cadmium hexacyanoosmate(II) (P-31m, #162) (T/K = 300) was studied in DFT-r2SCAN, where its frequency below which heat is carried (50%) equals 35 cm-1 and its frequency below which heat is carried (90%) equals 89 cm-1.
Within r2SCAN+U, MgW₂O₆ (Pmn2₁, #31) is found to have a shear modulus of 81.9 GPa, a Young's modulus of 206 GPa, a Poisson ratio of 0.26, a density of 7.78 g/cm³, a hydrostatic bulk modulus of 140 GPa and a universal anisotropy index of 1.0.